DFT results

## AsBeNa (space group P6₃/mmc, No. 194)
r2SCAN results
unit cell volume (Z = 2): 112.0 Å³

## In₅PSb₄ (space group R3m, No. 160)
PET-OMAD-S (machine-learned potential) results
unit cell volume (hexagonal axes): 979.3 Å³
number of formula units Z: 3

## BCaCuPt₃ (space group P6/mmm, No. 191)
SevenNet-0 (machine-learned potential) results
unit cell volume: 192.7 Å³
number of atoms in the cell: 12

## 3R-silver cobaltite
PET-MAD-S 1.6 (machine-learned potential) results
unit cell volume (hexagonal axes, Z = 3): 123.9 Å³